Calculated properties

| Crystal | Symmetry | Theory | Result |
|---|---|---|---|
| tetragonal Fe<sub>2</sub>NiAl<sub>3</sub> | P4/mmm | LDA | unit-cell volume (Z = 1) 67.15 Å³; volume per atom 11.19 Å³ |
| tetragonal Ba<sub>2</sub>AgPuO<sub>6</sub> | I4/m | r²SCAN | unit-cell volume 319.2 Å³; number of atoms in the cell 20 |
| orthorhombic TaNbAsP | Imm2 | PBEsol | unit-cell volume 130.4 Å³; number of formula units Z 2 |
| GeO | Cmce | MACE-MPA-0 (machine-learned potential) | unit-cell volume (16 atoms) 250.5 Å³; volume per atom 15.65 Å³ |
| ZrTe | P4/nmm | PBE | unit-cell volume (Z = 2) 103.6 Å³ |
| monoclinic C<sub>2</sub>H<sub>6</sub>P<sub>2</sub>S<sub>6</sub> | P2<sub>1</sub>/c | r²SCAN+rVV10 | unit-cell volume (Z = 2) 502.1 Å³ |
| cubic Y<sub>3</sub>GaN | Pm-3m | r²SCAN+rVV10 | unit-cell volume (5 atoms) 105.5 Å³ |
| cubic InGeSb | P2<sub>1</sub>3 | HISS | unit-cell volume (12 atoms) 320.9 Å³ |
| cinnabar-type HgSe | - | r²SCAN+D3(BJ) | unit-cell volume 158.6 Å³; number of formula units Z 3; volume per atom 26.43 Å³ |
| Al$_{4}$GaInN$_{4}$P$_{2}$ | #8 | HSE12s | unit-cell volume 341.5 Å³; number of formula units Z 2 |
| Li2NiSnO4 | I-4m2 | r²SCAN | unit-cell volume 151.7 Å³; number of atoms in the cell 16 |
| tetragonal CuZr<sub>3</sub>N<sub>4</sub> | I4/mmm | PBEsol | unit-cell volume 183.7 Å³; number of atoms in the cell 16 |
| W3TiC4 | P-6m2 | r²SCAN | unit-cell volume (Z = 1) 83.79 Å³; volume per atom 10.47 Å³ |
| 1T-TiSe<sub>2</sub> | - | PBE+D3(BJ) | unit-cell volume (3 atoms) 61.36 Å³ |
| tetragonal Y<sub>2</sub>Ni<sub>4</sub>AlSi<sub>3</sub> | P-4m2 | r²SCAN | unit-cell volume (Z = 1) 149.7 Å³ |
| C15 NdPt<sub>2</sub> | - | rev-vdW-DF2 | unit-cell volume (Z = 8) 466.6 Å³ |